Cu2VBr6 [C2/c]
functional: r2SCAN+U+rVV10
ΔE_hull: 54 meV atom⁻¹
density of states at the Fermi level: 0.15 per eV per atom
band-structure Sommerfeld coefficient γ_band: 3.24 mJ/(mol K²)
density: 4.62 g/cm³

Al4CuPtSc2 [Amm2]
functional: r²SCAN
ΔE_hull: 0.0 meV atom⁻¹
crystal binding energy relative to isolated atoms: 4.77 eV/atom
density of states at the Fermi level: 0.28 per eV per atom
band-structure Sommerfeld coefficient γ_band: 5.28 mJ/(mol K²)
density: 5.65 g/cm³
DFT+SOC formation energy: -0.771 eV/atom

AgCu4Sr [F-43m]
functional: r²SCAN
ΔE_hull: 107 meV atom⁻¹
crystal binding energy relative to isolated atoms: 3.37 eV/atom
density of states at the Fermi level: 0.53 per eV per atom
band-structure Sommerfeld coefficient γ_band: 7.50 mJ/(mol K²)
density: 7.78 g/cm³

Al5Co2Hf4 [P2/m]
functional: r²SCAN
ΔE_hull: 109 meV atom⁻¹
crystal binding energy relative to isolated atoms: 5.21 eV/atom
density of states at the Fermi level: 0.36 per eV per atom
band-structure Sommerfeld coefficient γ_band: 9.5 mJ/(mol K²)
density: 8.45 g/cm³
DFT+SOC formation energy: -0.410 eV/atom

SnZr2Y [Cmcm]
functional: r²SCAN
ΔE_hull: 0.0 meV atom⁻¹
crystal binding energy relative to isolated atoms: 5.23 eV/atom
density of states at the Fermi level: 0.48 per eV per atom
band-structure Sommerfeld coefficient γ_band: 4.48 mJ/(mol K²)
density: 6.29 g/cm³
DFT+SOC formation energy: -0.544 eV/atom

ScFeAl [Amm2]
functional: r²SCAN
ΔE_hull: 1 meV atom⁻¹
crystal binding energy relative to isolated atoms: 4.46 eV/atom
density of states at the Fermi level: 0.40 per eV per atom
band-structure Sommerfeld coefficient γ_band: 2.82 mJ/(mol K²)
density: 4.36 g/cm³

CuGe2SiAs4 [Fmm2]
functional: r²SCAN
ΔE_hull: 73 meV atom⁻¹
crystal binding energy relative to isolated atoms: 3.48 eV/atom
density of states at the Fermi level: 0.24 per eV per atom
band-structure Sommerfeld coefficient γ_band: 4.48 mJ/(mol K²)
density: 5.05 g/cm³

Sr4Ca3Sn3N2 [Cmmm]
functional: r²SCAN
ΔE_hull: 22 meV atom⁻¹
crystal binding energy relative to isolated atoms: 3.58 eV/atom
density of states at the Fermi level: 0.11 per eV per atom
band-structure Sommerfeld coefficient γ_band: 3.0 mJ/(mol K²)
density: 4.36 g/cm³
DFT+SOC formation energy: -0.851 eV/atom